Computed values

| Formula | Space group | Case | Theory | Remark | Result |
|---|---|---|---|---|---|
| hexagonal GST-225 | - | electrons as charge carriers | r2SCAN+SOC | The undoped crystal's own electrons and holes change the coefficient by 10 μV/K or more up to 10¹⁹ per cm³ at 300 K, up to 10²⁰ at 600 K and up to 10²¹ at 900 K, and the second set's often at heavier doping and lower temperature too. Those values, of which some even have their sign reversed, hang on the gap, and on giving electrons and holes the same relaxation time. r2SCAN usually makes a gap too narrow. HSE06 gives these bands a gap of 0.09 eV | S (300 K, doping 1e+18 cm⁻³) 50 uV/K; S (300 K, doping 1e+19 cm⁻³) -80 uV/K; S (300 K, doping 1e+20 cm⁻³) -165 uV/K; S (300 K, doping 1e+21 cm⁻³) -40 uV/K |
| sodium ditellurite | C2/c | sodium antisite on the tellurium site, Wyckoff position 8f (0.06, 0.5, 0.18), at the chemical potential limit most favorable to the defect | r2SCAN with HSE06 band edges | further charges may be stable | ΔEf(q = +1) with the Fermi energy at the VBM 1.28 eV; ΔEf(q = -1) with the Fermi energy at the VBM 3.91 eV; ΔEf(q = -2) with the Fermi energy at the VBM 5.69 eV; ΔEf(q = -3) with the Fermi energy at the VBM 8.70 eV |
| SrCr5S8 (strontium chromium sulfide) | Cm | - | hybrid DFT (HSE06) | - | calculated direct band gap 0.29 eV |
| Hf-Ti-Al compound HfTi2Al | P4/mmm | - | DFT (r2SCAN) | - | logarithmic volume derivative of the magnetic moment 4.43; bulk modulus (K) 104 GPa |